Computed values

When Li13InNb14O28 (R3) is calculated with r2SCAN meta-GGA, the volume of the unit cell (hexagonal axes, Z = 3) is 1690 Å³ and the volume per atom is 10.06 Å³.
We ran r2SCAN meta-GGA on NbTa2Mo3 (No. 38) and found that its volume of the unit cell (Z = 2) is 200.2 Å³ and its volume per atom is 16.69 Å³.
We ran r²SCAN+rVV10 on Ba2As (No. 62) and found that its volume of the unit cell (Z = 4) is 435.5 Å³.
We ran r2SCAN meta-GGA on PbAl2O4 (No. 8) and found that its volume of the unit cell (Z = 4) is 384.2 Å³.
We ran GGA-PBEsol on NaCl-type GdBi and found that its volume of the unit cell is 249.2 Å³, its number of formula units Z is 4 and its volume per atom is 31.15 Å³.
When PbSn4Se5 (No. 139) is calculated with GGA-PBE, the volume of the unit cell is 569.6 Å³ and the number of formula units Z is 2.
When alpha-quartz GeO2 (No. 152) is calculated with mBEEF, the volume of the unit cell (9 atoms) is 126.8 Å³.
When Rb2AgNbO4 (No. 82) is calculated with GGA-PBEsol, the volume of the unit cell is 304.6 Å³ and the number of atoms in the cell is 16.
We ran r2SCAN meta-GGA on Sc3Au2Ga4 (No. 12) and found that its volume of the unit cell is 327.1 Å³ and its number of formula units Z is 2.
We ran r2SCAN meta-GGA on ScMgNiSb2 (No. 160) and found that its volume of the unit cell (hexagonal axes) is 322.5 Å³ and its number of formula units Z is 3.
When NaCrO2 (No. 12) is calculated with revTPSS, the volume of the unit cell (Z = 2) is 81.58 Å³.
We ran r²SCAN+D3(BJ) on Sb4Se3Te3 (No. 12) and found that its volume of the unit cell is 598.4 Å³ and its number of formula units Z is 2.
We ran r2SCAN meta-GGA on Fe2NiRhGe8 (No. 71) and found that its volume of the unit cell is 420.0 Å³, its number of formula units Z is 2 and its volume per atom is 17.50 Å³.
We ran r²SCAN+rVV10 on In3GaP4 (P-43m) and found that its volume of the unit cell is 192.3 Å³ and its number of formula units Z is 1.
When BaCaCdS3 (Cmcm) is calculated with r2SCAN meta-GGA, the volume of the unit cell is 625.6 Å³ and the number of formula units Z is 4.
When Cs2InBr5 (No. 123) is calculated with r2SCAN meta-GGA, the volume of the unit cell (Z = 1) is 332.8 Å³ and the volume per atom is 41.60 Å³.
When La3RhSe2 (No. 139) is calculated with TM, the volume of the unit cell (12 atoms) is 330.1 Å³.
We ran HSE06 hybrid DFT on TbInO3 (No. 185) and found that its volume of the unit cell (30 atoms) is 422.7 Å³.
When CoCu5 (No. 10) is calculated with HSE06 hybrid DFT, the volume of the unit cell is 72.75 Å³, the number of formula units Z is 1 and the volume per atom is 12.13 Å³.
When AuCu3-type YIn3 (Pm-3m) is calculated with SevenNet-0 (machine-learned potential), the volume of the unit cell (4 atoms) is 100.9 Å³.
We ran GGA-PBE on TiRu6Ge3Si3 (P3m1) and found that its volume of the unit cell (Z = 1) is 194.6 Å³ and its volume per atom is 14.97 Å³.
We ran r2SCAN meta-GGA on PtAu2ZrO5 (P4mm) and found that its volume of the unit cell (Z = 1) is 141.9 Å³ and its volume per atom is 15.77 Å³.
We ran rVV10 on C12H16NiO2S8 (P-1) and found that its volume of the unit cell is 470.1 Å³ and its number of atoms in the cell is 39.
We ran TPSS on Heusler MnCo2Si and found that its volume of the unit cell (16 atoms) is 173.6 Å³.
When LiIrS2 (No. 164) is calculated with r2SCAN meta-GGA, the volume of the unit cell is 63.43 Å³ and the number of formula units Z is 1.
We ran GGA-PBEsol on Mg3CdB8 (P6/mmm) and found that its volume of the unit cell is 117.7 Å³ and its number of atoms in the cell is 12.
We ran r2SCAN meta-GGA on InS (P2/m) and found that its volume of the unit cell (16 atoms) is 399.2 Å³.
When W2O3(PO4)2 (P21/c) is calculated with r²SCAN+U, the volume of the unit cell is 384.6 Å³ and the number of atoms in the cell is 30.
When Ag4Cu2Ni3 (No. 8) is calculated with PET-OMat-S (machine-learned potential), the volume of the unit cell is 252.8 Å³ and the number of formula units Z is 2.
We ran PET-MAD-S 1.6 (machine-learned potential) on Y2Hg2In (P4/mbm) and found that its volume of the unit cell is 257.1 Å³ and its number of formula units Z is 2.
When LaYSiS5 (No. 14) is calculated with r²SCAN+rVV10, the volume of the unit cell (32 atoms) is 761.3 Å³.
We ran GGA-PBEsol on CaInGaTe4 (I-4) and found that its volume of the unit cell is 448.4 Å³ and its number of atoms in the cell is 14.